First-principles data

When Hf2PtS2Te4 (space group Cm) is calculated with rev-vdW-DF2, the unit-cell volume (Z = 2) is 477.9 Å³ and the volume per atom is 26.55 Å³. When CuY₃N₂S₂ (space group P-4m2) is calculated with GGA-PBEsol, the unit-cell volume is 158.7 Å³ and the number of formula units Z is 1. We ran PET-OMat-S (machine-learned potential) on ordered HgS₀.₂₅Se₀.₂₅Te₀.₅ (space group P3m1) and found that its unit-cell volume is 262.9 Å³ and its number of atoms in the cell is 8. We ran r²SCAN+U on TaVO₄ (space group I4₁/a) and found that its unit-cell volume is 1069 Å³, its number of formula units Z is 16 and its volume per atom is 11.14 Å³. When Ni₅MnO₄(BO₃)₂ (space group Pmc2₁) is calculated with r²SCAN+U, the unit-cell volume is 333.0 Å³, the number of formula units Z is 2 and the volume per atom is 9.250 Å³. When BaSi₇N₁₀ (space group Pc) is calculated with r²SCAN, the unit-cell volume is 426.6 Å³ and the number of formula units Z is 2. We ran GGA-PBEsol on Ag₂TiCrS₄ (space group P2/m) and found that its unit-cell volume is 143.1 Å³ and its number of atoms in the cell is 8. When ZrNbSb (space group I4/mmm) is calculated with r²SCAN, the unit-cell volume is 254.4 Å³, the number of formula units Z is 4 and the volume per atom is 21.20 Å³. We ran r²SCAN+rVV10 on Sc₄Ru₃Cl₂ (space group I4/mmm) and found that its unit-cell volume is 318.2 Å³ and its number of atoms in the cell is 18. When Bi2PoSe2 (space group R3m) is calculated with r²SCAN+D3(BJ), the unit-cell volume (hexagonal axes, Z = 3) is 467.5 Å³. When MnFe (space group Pm-3m) is calculated with r²SCAN, the unit-cell volume (Z = 1) is 25.32 Å³. We ran r²SCAN on InAlSe2 (space group Cm) and found that its unit-cell volume is 442.3 Å³, its number of formula units Z is 4 and its volume per atom is 27.65 Å³. When Ba₄SbI₅ (space group Immm) is calculated with r²SCAN+rVV10, the unit-cell volume (Z = 4) is 1918 Å³. We ran PET-MAD-S 1.6 (machine-learned potential) on ScGa₂BN₄ (space group Pm) and found that its unit-cell volume (8 atoms) is 83.61 Å³. We ran HSE on Zr4PdPtSi4 (space group C2/m) and found that its unit-cell volume (Z = 2) is 336.6 Å³. When LiPtSi4 (space group I4/mcm) is calculated with r²SCAN, the unit-cell volume is 344.2 Å³, the number of formula units Z is 4 and the volume per atom is 14.34 Å³. We ran r²SCAN+SOC on Ta₂Cd (space group I4/mmm) and found that its unit-cell volume (6 atoms) is 113.2 Å³ and its volume per atom is 18.86 Å³. When Ti₂CSe₂ (space group I4/mmm) is calculated with rev-vdW-DF2, the unit-cell volume (10 atoms) is 193.5 Å³. When PtRu₁₁O₄₈ (space group C2) is calculated with r²SCAN+rVV10, the unit-cell volume (120 atoms) is 1724 Å³. When Cr2AlF9 (space group Cmcm) is calculated with PBE+U, the unit-cell volume (48 atoms) is 680.2 Å³. We ran r²SCAN on Y2Ni3AgGe4 (space group P-4m2) and found that its unit-cell volume is 166.2 Å³ and its number of atoms in the cell is 10. We ran MACE-MPA-0 (machine-learned potential) on HfGe (space group P6₃/mmc) (remark: doubtful: it relaxed to a cell whose proportions differ from the given one's by over 8%) and found that its unit-cell volume is 79.56 Å³ and its number of formula units Z is 2. When LaB₆ (space group Pm-3m) is calculated with LDA, the unit-cell volume (Z = 1) is 69.06 Å³ and the volume per atom is 9.866 Å³. When Lu2Te3 (space group P21/m) is calculated with GGA-PBEsol, the unit-cell volume is 319.4 Å³ and the number of formula units Z is 2. When Bi₂O₂Te (space group Fmmm) is calculated with GGA-PBEsol, the unit-cell volume (Z = 4) is 397.7 Å³ and the volume per atom is 19.88 Å³. When SnPb₅S₂Te₄ (space group Cm) is calculated with GGA-PBEsol, the unit-cell volume is 731.3 Å³, the number of atoms in the cell is 24 and the volume per atom is 30.47 Å³. We ran r²SCAN on Sr5ZnIn2 (space group Pbam) and found that its unit-cell volume (Z = 2) is 581.6 Å³. When SrPa₂O₆ (space group C2/c) is calculated with HSE, the unit-cell volume is 484.2 Å³, the number of formula units Z is 4 and the volume per atom is 13.45 Å³. We ran PET-OMAD-S (machine-learned potential) on Ga₂AlP₂Sb (space group I-4m2) and found that its unit-cell volume (Z = 2) is 273.0 Å³. When Hf₄Ti₄Si₅ (space group Cmmm) is calculated with GGA-PBE, the unit-cell volume is 479.5 Å³ and the number of formula units Z is 2. When VFeF₆ (space group R-3) is calculated with HSE12, the unit-cell volume (hexagonal axes, Z = 3) is 322.5 Å³ and the volume per atom is 13.44 Å³. When omega-phase Ti is calculated with r²SCAN, the unit-cell volume (3 atoms) is 51.01 Å³.